Computed values

C30H18N6O4S12 (P-1) by r2SCAN+rVV10 => me* (DOS) 13 m_0, conduction-band effective DOS at room temperature 1.1e+21 cm^-3, E_CB2 − E_CB1 0.96 eV, hole effective mass 6.8 m_0, density-of-states mass md* for holes 6.4 m_0, 300 K effective density of valence-band states NV 4.1e+20 cm^-3
YIn3S6 (P21/m), Y-site Mg (MgY), growth conditions most conducive to defect formation by r2SCAN with HSE06 band edges => E_f(q = +1, EF = E_VBM) 0.25 eV, E_f(q = 0, EF = E_VBM) 1.48 eV, E_f(q = -1, EF = E_VBM) 2.07 eV
LaCrOS2 (Pnma), at 300 K by r²SCAN => median mean free path (MFP) of heat-conducting phonons 39 nm, median vg of heat-carrying phonons 2.8 km s⁻¹, median phonon lifetime (heat-carrying modes) 13 ps
Mo2Cr3Fe (R-3m) by r²SCAN => calculated band gap 0.00 eV